Simulation summary

Cd4 In6 Sb12 Te1 (I-43m, cubic), temperature: 300 by derived from AMSET without the carriers' screening of phonons (r²SCAN's bands fitted to HSE06's, with spin-orbit coupling), and from the phonons' Boltzmann equation (r²SCAN) → zT_max (n-type, 300 K, calculated κ_lat) 0.20